1. Ce3Ni13B2 (P6/mmm): r²SCAN E_above_hull 10 meV/atom, atomisation energy per atom 5.09 eV atom⁻¹, density of states at the Fermi level 0.89 per eV per atom, band value of the electronic specific heat coefficient 37.6 mJ/(mol K²), crystal density 8.75 g/cm^3
2. MgFe₅ intermetallic (No. 216): r²SCAN E_above_hull 194 meV/atom, atomisation energy per atom 3.98 eV atom⁻¹, density of states at the Fermi level 1.35 per eV per atom, band value of the electronic specific heat coefficient 19.14 mJ/(mol K²), crystal density 6.34 g/cm^3
3. Ir₂Co intermetallic (No. 139): PBEsol+DMFT electronic specific heat coefficient C_el/T 18.372 mJ/(mol K²)
4. Nb₄AgAu₅ intermetallic (No. 123): r²SCAN E_above_hull 37 meV/atom, atomisation energy per atom 4.70 eV atom⁻¹, density of states at the Fermi level 0.62 per eV per atom, band value of the electronic specific heat coefficient 14.7 mJ/(mol K²), crystal density 13.98 g/cm^3, E_form (SOC) -0.158 eV atom⁻¹
5. nickel gallium chromium sulfide NiGaCr₄S₈ (No. 216): r²SCAN heat capacity at constant volume (50 K) 43 J/(mol K), heat capacity at constant volume (100 K) 143 J/(mol K), heat capacity at constant volume (200 K) 263 J/(mol K), heat capacity at constant volume (298 K) 305 J/(mol K), heat capacity at constant volume (600 K) 337 J/(mol K), heat capacity at constant volume (1000 K) 344 J/(mol K)
6. titanium telluride TiTe₄ (No. 124): PBEsol+DMFT at 600 K with a fixed double counting magnetic-ion character at the poorer band edge in DMFT, set to 0 if gapless or if a wide band determines the gap 0.00 %, electronic heat capacity coefficient by DMFT 4.35 mJ/(mol K²)
7. CuAg12Au3 (P4/mmm): r²SCAN E_above_hull 26 meV/atom, atomisation energy per atom 3.06 eV atom⁻¹, density of states at the Fermi level 0.26 per eV per atom, band value of the electronic specific heat coefficient 9.8 mJ/(mol K²), crystal density 11.92 g/cm^3, E_form (SOC) -0.019 eV atom⁻¹
8. cobalt boride CoB (No. 62), double counting: fixed, bands: pbesol, kelvin: 600: PBEsol+DMFT at 600 K with a fixed double counting magnetic-ion character at the poorer band edge in DMFT, set to 0 if gapless or if a wide band determines the gap 0.00 %, electronic heat capacity coefficient by DMFT 0.630 mJ/(mol K²) [measured: CoB (Pnma): Sommerfeld coefficient = 0.66 mJ/(mol K²)]
9. TaVPt₆ intermetallic (No. 123): r²SCAN E_above_hull 27 meV/atom, atomisation energy per atom 6.46 eV atom⁻¹, density of states at the Fermi level 0.32 per eV per atom, band value of the electronic specific heat coefficient 6.08 mJ/(mol K²), crystal density 18.99 g/cm^3, E_form (SOC) -0.600 eV atom⁻¹
10. hafnium oxide Hf₆O (No. 148): r²SCAN E_above_hull 0.0 meV/atom, atomisation energy per atom 6.73 eV atom⁻¹, density of states at the Fermi level 0.26 per eV per atom, band value of the electronic specific heat coefficient 4.27 mJ/(mol K²), crystal density 13.28 g/cm^3, E_form (SOC) -0.866 eV atom⁻¹
11. manganese selenide Mn₃Se₄ (No. 2): r²SCAN E_above_hull 24 meV/atom, atomisation energy per atom 3.63 eV atom⁻¹, density of states at the Fermi level 0.11 per eV per atom, band value of the electronic specific heat coefficient 1.82 mJ/(mol K²), crystal density 5.38 g/cm^3
12. Hg2CdSeS2 (Cmc21): r2SCAN+rVV10 heat capacity at constant volume (50 K) 66.6 J/(mol K), heat capacity at constant volume (100 K) 103.8 J/(mol K), heat capacity at constant volume (200 K) 133.2 J/(mol K), heat capacity at constant volume (298 K) 141.6 J/(mol K), heat capacity at constant volume (600 K) 147.6 J/(mol K), heat capacity at constant volume (1000 K) 148.8 J/(mol K)
13. Th3P4-type La₃Se₄: r2SCAN+rVV10 phonon entropy at 50 K 42.7 J/(mol K), phonon entropy at 100 K 120.4 J/(mol K), phonon entropy at 200 K 226.8 J/(mol K), phonon entropy at 298 K 293.3 J/(mol K), phonon entropy at 600 K 413.7 J/(mol K), phonon entropy at 1000 K 502.6 J/(mol K)
14. AuPSb₂ (No. 25): r²SCAN E_above_hull 101 meV/atom, atomisation energy per atom 2.96 eV atom⁻¹, density of states at the Fermi level 0.29 per eV per atom, band value of the electronic specific heat coefficient 2.68 mJ/(mol K²), crystal density 8.49 g/cm^3, E_form (SOC) 0.017 eV atom⁻¹
15. Zr6AlSn (P4/mmm): r²SCAN E_above_hull 25 meV/atom, atomisation energy per atom 5.47 eV atom⁻¹, density of states at the Fermi level 0.80 per eV per atom, band value of the electronic specific heat coefficient 15.12 mJ/(mol K²), crystal density 6.66 g/cm^3, E_form (SOC) -0.349 eV atom⁻¹
16. YbPdSn intermetallic (No. 62): r²SCAN E_above_hull 0.0 meV/atom, atomisation energy per atom 4.02 eV atom⁻¹, density of states at the Fermi level 0.91 per eV per atom, band value of the electronic specific heat coefficient 6.42 mJ/(mol K²), crystal density 10.01 g/cm^3, E_form (SOC) -0.906 eV atom⁻¹
17. Pt₃Ag intermetallic (No. 166): r²SCAN E_above_hull 28 meV/atom, atomisation energy per atom 4.99 eV atom⁻¹, density of states at the Fermi level 1.01 per eV per atom, band value of the electronic specific heat coefficient 9.48 mJ/(mol K²), crystal density 18.39 g/cm^3, E_form (SOC) -0.010 eV atom⁻¹
18. Mg₂Nb₂Zr intermetallic (No. 139): PBEsol+DMFT electronic specific heat coefficient C_el/T 12.025 mJ/(mol K²)
19. amorphous Hf84Nb16 oxide: r2SCAN+rVV10 (remark: a learned potential made the glass) vibrational entropy at 300 K 2.41 k_B per atom, zero-point energy per atom 68.5 meV/atom
20. Ni₂S₂Te (No. 143): PET-OMat, harmonic, at constant volume, on a structure that the potential relaxed and DFT didn't MLIP harmonic C_V(298 K) 113.0 J/(mol K)
21. Cu₉Al₄ in which silver replaces 18 of 36 copper atoms: r²SCAN relative volume of formation -2.51 %, formation energy -0.115 eV/atom, energy relative to competing phases 0.040 eV/atom
22. iron gallium nitride Fe₃GaN (No. 221): PBEsol+DMFT electronic specific heat coefficient C_el/T 57.55 mJ/(mol K²)
23. NiSO4 (P21/m): r2SCAN+U+rVV10 phonon entropy at 50 K 6.6 J/(mol K), phonon entropy at 100 K 24.6 J/(mol K), phonon entropy at 200 K 64.2 J/(mol K), phonon entropy at 298 K 98.4 J/(mol K), phonon entropy at 600 K 178.2 J/(mol K), phonon entropy at 1000 K 247.2 J/(mol K) [measured: NiSO4 (Cmcm): standard entropy = 92 J/(mol K) (298.15 K)]
24. calcium cobalt phosphide Ca₂Co₇P₄ (No. 31): r²SCAN E_above_hull 45 meV/atom, atomisation energy per atom 4.52 eV atom⁻¹, density of states at the Fermi level 0.51 per eV per atom, band value of the electronic specific heat coefficient 15.6 mJ/(mol K²), crystal density 6.05 g/cm^3